DFT results

According to r2SCAN, V5CrMn4 (P4/mmm) has a mean imaginary part of the interband dielectric function from 800 to 2500 nm of 34.

At the r2SCAN level, Ti3Ir2Zn (P4/mmm, #123) shows a mean imaginary part of the interband dielectric function from 800 to 2500 nm of 35.

At the r2SCAN level, La2IrPd3Sb4 (P-4m2) shows a mean imaginary part of the interband dielectric function from 800 to 2500 nm of 33.

According to r2SCAN, LaPtAg (Cmcm) has a mean imaginary part of the interband dielectric function from 800 to 2500 nm of 24.

According to r2SCAN+rVV10, Ag3SnTe3 (R-3, #148) has a mean imaginary part of the interband dielectric function from 800 to 2500 nm of 15.

According to r2SCAN, LaIr3Si2 (Imma, #74) has a mean imaginary part of the interband dielectric function from 800 to 2500 nm of 25.

At the r2SCAN level, TaRuSi (Pnma) shows a mean imaginary part of the interband dielectric function from 800 to 2500 nm of 27.

At the r2SCAN+rVV10 level, PtSe (R-3m, #166) shows a mean imaginary part of the interband dielectric function from 800 to 2500 nm of 22.

According to r2SCAN+rVV10, Y6AlTe3Se2 (C2/m) has a mean imaginary part of the interband dielectric function from 800 to 2500 nm of 16.

At the r2SCAN level, Ti3NiIr2In2Al (Amm2, #38) shows a mean imaginary part of the interband dielectric function from 800 to 2500 nm of 32.

According to r2SCAN, Pt8Cu2Sn (C2/m, #12) has a mean imaginary part of the interband dielectric function from 800 to 2500 nm of 66.

According to r2SCAN, Co3Ir2 (R-3m, #166) has a mean imaginary part of the interband dielectric function from 800 to 2500 nm of 52.

According to r2SCAN, MgTaRu2 (P4/mmm, #123) has a mean imaginary part of the interband dielectric function from 800 to 2500 nm of 16.

According to r2SCAN, Nb4InB2P (P-6m2, #187) has a mean imaginary part of the interband dielectric function from 800 to 2500 nm of 34.

According to r2SCAN+rVV10, 4H-NbSe2 (P-6m2, #187) has a mean imaginary part of the interband dielectric function from 800 to 2500 nm of 3.6.

According to r2SCAN, TmNi2P2 (I4/mmm) has a mean imaginary part of the interband dielectric function from 800 to 2500 nm of 26.

According to r2SCAN, BaZrZn4 (P6/mmm, #191) has a mean imaginary part of the interband dielectric function from 800 to 2500 nm of 22.

According to r2SCAN, NpPtPH (P3m1, #156) has a mean imaginary part of the interband dielectric function from 800 to 2500 nm of 16.

According to r2SCAN, SrRuOsP2 (I-4m2, #119) has a mean imaginary part of the interband dielectric function from 800 to 2500 nm of 12.

At the r2SCAN level, Sr4Pt3Ga (Pmm2, #25) shows a mean imaginary part of the interband dielectric function from 800 to 2500 nm of 20.

According to r2SCAN+rVV10, BiSn4Te2Se (P2/m, #10) has a mean imaginary part of the interband dielectric function from 800 to 2500 nm of 44.

According to r2SCAN, ZrRhAu2 (I4/mmm, #139) has a mean imaginary part of the interband dielectric function from 800 to 2500 nm of 8.5.

At the r2SCAN level, La2MgRh4Bi3 (P-4m2, #115) shows a mean imaginary part of the interband dielectric function from 800 to 2500 nm of 30.